DFT results

r²SCAN+D3(BJ) predicts that monoclinic C14H24Ge2 (space group C2/m) has a unit cell volume of 780.1 Å³ and a number of formula units Z of 2.

DFT (PBEsol) gives monoclinic Cd2 Mg1 O5 Sn2 (space group Cm) a unit cell volume (20 atoms) of 309.4 Å³ and a volume per atom of 15.47 Å³.

r²SCAN+rVV10 gives orthorhombic Cl2 O1 V1 (space group Imm2) a unit cell volume of 148.3 Å³ and a number of atoms in the cell of 8.

r2SCAN meta-GGA predicts that MgNi2Sn4 (space group R-3m) has a unit cell volume (hexagonal axes) of 430.5 Å³ and a number of formula units Z of 3.

HSE06 hybrid DFT gives Cu2NiSn (space group P4/mmm) a unit cell volume (4 atoms) of 54.82 Å³.

DFT-LDA predicts that rock-salt CaO (space group Fm-3m) has a unit cell volume of 104.5 Å³ and a number of formula units Z of 4.

PBE+U predicts that monoclinic Cr1 F18 Li6 V2 (space group C2/m) has a unit cell volume (Z = 2) of 594.0 Å³ and a volume per atom of 11.00 Å³.

r2SCAN meta-GGA gives LaYPt2Si2 (space group P-6m2) a unit cell volume of 125.6 Å³, a number of formula units Z of 1 and a volume per atom of 20.94 Å³.